{"formula": "tetragonal TiNbSb", "sg": "I4mm", "xc": "PBEsol", "remark": "without LO-TO splitting", "highest zone-center phonon [cm⁻¹]": 241}